Simulation summary

With PBEsol+DMFT, we obtain for orthorhombic Ba2CuO3 (Immm) (+2.4% uniaxial deformation along [010], cell otherwise fixed) an electronic heat capacity coefficient of 1.938 mJ/(mol K²).
With r²SCAN+U, we obtain for triclinic K2Mn(SO4)2·2H2O (P-1) a lattice vibrational entropy at 50 K of 34 J/(mol K), a lattice vibrational entropy at 100 K of 110 J/(mol K), a lattice vibrational entropy at 200 K of 243 J/(mol K), a lattice vibrational entropy at 298 K of 348 J/(mol K), a lattice vibrational entropy at 600 K of 581 J/(mol K) and a lattice vibrational entropy at 1000 K of 787 J/(mol K).